{"compound": "MgZnSeTe", "space_group": "R3m", "method": "MGGAC", "directional harmonic mean hole mass ⟨1/m_h*⟩⁻¹ [m_e]": 0.359}
{"compound": "Be₄MgTe₅", "space_group": "I4̄m2", "system": "constrained to the Be₄CdTe₅ lattice", "method": "DFT-r2SCAN", "remark": "doubtful", "conduction-band effective mass [m_e]": 0.37}
{"compound": "LaInO₃", "space_group": "R3̄c", "method": "DFT-r2SCAN", "non-SOC r2SCAN band gap [eV]": 3.62}
{"compound": "InₓAl₁₋ₓAs (x = 0.375)/InAs₁₋ₓPₓ (x = 0.8125) heterojunction on InP(001)", "method": "HSE06 + SOC", "conduction band offset (InAs₀.₁₈₇₅P₀.₈₁₂₅ relative to In₀.₃₇₅Al₀.₆₂₅As) [eV]": -0.484, "valence band offset (In₀.₃₇₅Al₀.₆₂₅As relative to InAs₀.₁₈₇₅P₀.₈₁₂₅) [eV]": 0.040, "computed bandgap of In₀.₃₇₅Al₀.₆₂₅As [eV]": 1.611, "computed bandgap of InAs₀.₁₈₇₅P₀.₈₁₂₅ [eV]": 1.166}
{"compound": "Cs₂NdHoO₄", "space_group": "P3̄m1", "method": "DFT-HSE06", "remark": "4f levels left out", "computed minimum vertical gap between the valence and conduction bands [eV]": 4.34}
{"compound": "In7GaP8", "space_group": "F-43m", "system": "P on In's site, site 4a at 0 0 0", "method": "r²SCAN+rVV10 with HSE06 band edges", "remark": "further charges may be stable", "zero-phonon line (ZPL) for hole capture at q = +1 [eV]": 0.92, "d_FC (hole capture, initial charge state +1) [eV]": 0.22, "average phonon energy for hole capture in charge state +1 [meV]": 33, "Huang–Rhys factor (lower bound) for hole capture in the +1 charge state": 6.6, "classical nonradiative hole-trapping barrier (defect charge +1 before capture) [eV]": 0.56, "luminescence band maximum for radiative capture of a hole by the defect with charge +1 [eV]": 0.70}
{"compound": "W₂As₃", "space_group": "C2/m", "method": "DFT-r2SCAN", "cell volume per atom [Å³ per atom]": 17.5}
{"compound": "CaBiO(CO₃)F", "space_group": "Pcca", "system": "electrons", "method": "HSE06 + SOC", "thermopower at 300 K for a doping level of 1e+18 cm⁻³ [μV K⁻¹]": -485, "thermopower at 300 K for a doping level of 1e+19 cm⁻³ [μV K⁻¹]": -288, "thermopower at 300 K for a doping level of 1e+20 cm⁻³ [μV K⁻¹]": -102, "thermopower at 300 K for a doping level of 1e+21 cm⁻³ [μV K⁻¹]": -24}
{"compound": "C₆H₁₇Cl₃GeO₂P₂", "space_group": "P1̄", "method": "r²SCAN+rVV10 shifted to the HSE06 gap", "refractive index in the long-wavelength limit": 1.70, "optical dielectric constant": 2.90, "real part of the complex refractive index at 589 nm": 1.74, "birefringence in the long-wavelength limit": 0.059, "birefringence at a wavelength of 589 nm": 0.077, "ν_d": 30}
{"compound": "Cs₃Na₂I₃Cl₂", "space_group": "I4/mmm", "method": "r²SCAN+rVV10", "E_hull [meV/atom]": 70, "atomization energy per atom [eV atom⁻¹]": 3.03, "calculated density [g/cc]": 3.54, "spin-orbit-corrected formation energy per atom [eV atom⁻¹]": -1.863}
{"compound": "Y₄CoPd₁₁", "space_group": "I4/mmm", "method": "DFT-r2SCAN", "calculated density [g/cc]": 9.64, "energy relative to competing phases [meV/atom]": 34, "atomization energy per atom [eV atom⁻¹]": 4.94, "DOS at the Fermi level [per eV per atom]": 0.29}
{"compound": "Fr₂TlAlF₆", "space_group": "Fm3̄m", "system": "(110) surface, d_slab = 12.9 Å", "method": "DFT-r2SCAN", "E_vac − E_CBM [eV]": 1.71}